Calculated properties

1. Ni5Pt4 intermetallic [C2/m]: r2SCAN calculated band gap 0.00 eV
2. MnNi3Ga2 intermetallic [P-3m1]: HSEsol calculated band gap 0.00 eV
3. indium aluminum nitride (InAl2N3) [I-4m2]: GLLB-SC calculated band gap 3.11 eV
4. sodium palladium rhodium oxide (Na3PdRh3O8) [R-3m]: HSE06 calculated band gap 2.14 eV
5. CoPdSi [F-43m]: SCAN calculated band gap 0.00 eV
6. strontium lead sulfide (SrPbS2) [R-3m]: HSE06 calculated band gap 2.48 eV
7. MgOsF6 [R-3]: HSE06 calculated band gap 2.21 eV
8. RbKAuBi intermetallic [P21/m]: HSE06 calculated band gap 1.44 eV
9. Sc2S1.1Se1.9 [Fddd], random substitutional alloy: HSE06 calculated band gap 1.59 eV
10. Cd2N2SeS5 [P1]: HSE06+D3(BJ) calculated band gap 0.00 eV
11. CaZrTeO6 [P312]: DD-RSH-CAM with spin-orbit coupling calculated band gap 6.32 eV
12. Lu(TeO3)F [P21/m]: r2SCAN calculated band gap 3.55 eV
13. copper platinum oxide (Cu2PtO4) [C2/m]: HSE06 calculated band gap 1.43 eV
14. potassium bismuth tungsten oxide (KBiW2O8) [C2/c]: HSE06 calculated band gap 3.90 eV
15. Ca2SiSe4 [Pnma]: HSEsol calculated band gap 3.41 eV
16. La2CoNi intermetallic [P-3m1], 1 + 1 superlattice: MVS calculated band gap 0.00 eV
17. sodium indium tin fluoride (NaInSnF6) [P312]: GW (G₀W₀@HSE06) calculated band gap 6.60 eV
18. strontium manganese tantalum oxide (Sr2MnTaO6) [C2/m]: HSE06 calculated band gap 2.49 eV
19. antifluorite Be2C: PBE+D3 calculated band gap 1.19 eV
20. AgAsO3 [C2/m]: r2SCAN calculated band gap 0.87 eV
21. Sr4Nb3MoO12 [Im-3m]: HSE06 calculated band gap 0.00 eV
22. hexagonal ZnSe, -1% biaxial strain in the (11-20) plane: DD-RSH-CAM calculated band gap 2.94 eV; vs experiment: unstrained ZnSe (wurtzite, P63mc): band gap 2.8 eV (300 K, direct)
23. TiZnBi intermetallic [I4/mmm], +3.6% shear strain between [110] and [001]: r2SCAN+SOC calculated band gap 0.00 eV
24. potassium cadmium chloride (K4CdCl6) [R-3c]: HSE06 calculated band gap 5.52 eV
25. La3NiIr2 intermetallic [Pnma]: r2SCAN calculated band gap 0.00 eV
26. SrPb2SnTe3S [Pm], +1% uniaxial strain along [100]: HSE06 calculated band gap 1.12 eV
27. KHCl2 [I4/mcm]: HSE06 calculated band gap 7.02 eV
28. SrTa2O6 [Pnma]: BEEF-vdW calculated band gap 3.40 eV; vs experiment: band gap 4.4 eV (orthorhombic)
29. InTi3Te6 [P21/m]: r2SCAN+rVV10 calculated band gap 0.00 eV
30. AgCu [P4/mmm], (110) surface, 8.2 Å film: HSE06 calculated band gap 0.00 eV
31. LiTa2AsTe2 [P63/mmc]: HSE06 calculated band gap 0.00 eV
32. MgBeSi2As4 [I-4]: PBEsol calculated band gap 1.05 eV